Crystal & Space group & System & Functional & Remark & Result \\
\hline
VZrHf$_{2}$O$_{8}$ & Pmm2 & - & PBEsol & - & theoretical density 4.492 g/cm^3; mean nearest-neighbour distance 1.916 Å; unit cell dimension a 3.940 Å; lattice parameter b 6.353 Å; c 9.261 Å; mean distance between the vanadium site and the 5 closest atoms 1.888 Å \\
NbRhGe & F-43m & P on Ge's site & HSE06 & further charges may be stable & (+/0) defect level above the top of the valence band 1.34 eV; (+/0) defect level below the bottom of the conduction band 0.00 eV \\
BiSbTe3 & R3m & sheet, 1 layer & r²SCAN+D3(BJ) & - & cleaving energy 0.33 J/m2 \\
ZrV2N & P4/nmm & - & r²SCAN & - & lowest ω$_{opt}$(Γ) (< 0 if imaginary) 89.89 1/cm \\
RbInAs4 & C2 & temperature: 600, bands: hse06, carriers: electrons, doping: 19 & AMSET without the carriers' screening of phonons (r²SCAN's bands fitted to HSE06's, with spin-orbit coupling) & - & Seebeck coefficient calculated with AMSET at 600 K and an electron concentration of 10¹⁹ cm⁻³ -440 μV/K; maximum n-type power factor along the best axis at 600 K (AMSET) 18.2 μW/(cm K²); best-to-worst-axis S²σ ratio at 600 K from AMSET, at the electron concentration that maximizes the best-axis S²σ 2.1 \\
CdAg$_{2}$SiO$_{4}$ & I-4 & p-type carriers & r²SCAN + spin-orbit coupling & The undoped crystal's own electrons and holes change the coefficient by 10 μV/K or more up to 10¹⁸ per cm³ at 300 K, up to 10¹⁹ at 600 K and up to 10²⁰ at 900 K, and the second set's often at heavier doping and lower temperature too. Those values, of which some even have their sign reversed, hang on the gap, and on giving electrons and holes the same relaxation time. r2SCAN usually makes a gap too narrow. HSE06 gives these bands a gap of 1.24 eV & 900 K Seebeck coefficient when doped to 1e+18 carriers per cubic centimeter -142 μV/K; 900 K Seebeck coefficient when doped to 1e+19 carriers per cubic centimeter -103 μV/K; 900 K Seebeck coefficient when doped to 1e+20 carriers per cubic centimeter 196 μV/K; 900 K Seebeck coefficient when doped to 1e+21 carriers per cubic centimeter 124 μV/K \\
PbNaCs$_{2}$F$_{6}$ & Fm-3m & - & r²SCAN & - & energy above the convex hull 23 meV atom⁻¹; E$_{coh}$ 3.78 eV/atom; theoretical density 5.36 g/cm^3; formation energy per atom including spin-orbit coupling -2.692 eV/atom \\
Ga$_{0.875}$Cu$_{0.125}$N & P6$_{3}$mc & chemically disordered alloy & r²SCAN & - & mixing energy 52.4 meV atom⁻¹; solid-solution interaction parameter W 0.958 eV per shared site; net spin magnetic moment per atom 0.09 Bohr magnetons per atom; theoretical density 6.06 g/cm^3; excess volume over the linear Vegard interpolation between end members 0.7 % \\
CdCaBaSe$_{3}$ & Cmcm & - & r²SCAN+rVV10 shifted to the HSE06 gap & - & index of refraction for a-polarized light (589 nm) 2.54; refractive index at 589 nm for light polarized along b 2.53; RI at 589 nm (along c) 2.53 \\
LaZn2Ge2 & I4/mmm & - & r²SCAN & - & ratio of absorption cross-section to particle volume for a small sphere suspended in water at wavelengths of 400 to 700 nm 14 μm²/μm³; ratio of absorption cross-section to particle volume for a small sphere suspended in water at wavelengths of 700 to 1350 nm 3.4 μm²/μm³ \\
InSr$_{11}$P$_{9}$ & Iba2 & - & r²SCAN+rVV10 & - & bulk modulus divided by modulus of rigidity 1.45; speed of longitudinal sound waves 4.64 km/s; shear sound velocity 2.78 km/s; average elastic wave velocity v$_{m}$ 3.08 km/s; characteristic Debye temperature Θ 305 K; minimum lattice thermal conductivity 0.63 W/m·K \\
HgMg$_{2}$Se$_{3}$ & Cc & Mn$_{Mg}$ defect, 4a site at (0, 0.08, 0) & r²SCAN+rVV10 with HSE06 band edges & - & number of singly occupied orbitals in the +2 charge state 3; number of singly occupied orbitals in the 0 charge state 5 \\